With PBE+U, we obtain for SrMn2F8 (I422) a unit-cell volume (22 atoms) of 345.0 Å³.
With MACE-MPA-0+D3(BJ) (machine-learned potential), we obtain for LiSc2BiO6 (R3) a unit-cell volume (hexagonal axes) of 368.7 Å³ and a number of formula units Z of 3.
Calculations on Al2WO6 (P-31m) with DFT-r2SCAN yield a unit-cell volume of 83.70 Å³, a number of atoms in the cell of 9 and a volume per atom of 9.300 Å³.
With PET-OMat-S (machine-learned potential), we obtain for rhombohedral B13C2 a unit-cell volume (hexagonal axes) of 335.1 Å³, a number of formula units Z of 3 and a volume per atom of 7.446 Å³.
Calculations on NdFe4C4 (P42/n) with DFT-PBE yield a unit-cell volume (Z = 2) of 179.3 Å³ and a volume per atom of 9.960 Å³.
Calculations on Sr5CaNi3Si9 (Amm2) with SevenNet-l3i5 (machine-learned potential) yield a unit-cell volume of 776.9 Å³, a number of atoms in the cell of 36 and a volume per atom of 21.58 Å³.
Calculations on rock salt LaS with optB86b-vdW yield a unit-cell volume of 199.7 Å³ and a number of atoms in the cell of 8.
With LDA+U, we obtain for OsO4 (I-42m) a unit-cell volume of 137.4 Å³, a number of formula units Z of 2 and a volume per atom of 13.74 Å³.
With DFT (LDA), we obtain for MgSn3 (Pm-3m) a unit-cell volume (Z = 1) of 97.10 Å³.
With DFT (LDA), we obtain for zinc blende SiGe a unit-cell volume of 164.7 Å³ and a number of formula units Z of 4.
Calculations on Mn5Sb3O16 (P-1) with r2SCAN+rVV10 yield a unit-cell volume (Z = 1) of 253.2 Å³.
Calculations on CSi2N4 (P21/m) with PET-OMAD-S (machine-learned potential) yield a unit-cell volume of 126.1 Å³ and a number of atoms in the cell of 14.
With PET-OMat-S (machine-learned potential), we obtain for Mn6Mg2CN (P4/mmm) a unit-cell volume (10 atoms) of 116.8 Å³.
With HSE12+SOC, we obtain for stannite-type Cu2HgGeS4 a unit-cell volume of 321.2 Å³ and a number of atoms in the cell of 16.
Calculations on CeZrPd2Sb2 (P-3m1) with DFT (LDA) (remark: not the ground state) yield a unit-cell volume (6 atoms) of 124.0 Å³.
Calculations on YTlSSe (P-6m2) with DFT-PBEsol yield a unit-cell volume (Z = 2) of 210.8 Å³.